With r2SCAN with spin–orbit coupling, we obtain for Cl6CrMnTl in No. 149 an orbital moment of Cr for c-axis magnetisation of -0.019 μ_B.